Cd2HgZnS4 (space group Pm, no. 6), Cu incorporated on the Hg sublattice (Cu_Hg), on 1 of 4 sublattice sites by DFT-r2SCAN -> unit-cell edge length a 6.633 Å, lattice parameter b 3.993 Å, lattice constant c 7.060 Å, mean dopant-site bond length (CN = 4) 2.311 Å, per-atom volume change ΔV/V_0 -2.418 %
Ga3Al2As3Sb2 (space group C2, no. 5), Ge incorporated on the As sublattice (Ge_As) (next to 4 Al), on 1 of 9 sublattice sites by r2SCAN+D3(BJ)-ATM+SOC (remark: doubtful: it includes the strain energy of another functional's geometry) -> energy of substitution 1.7 eV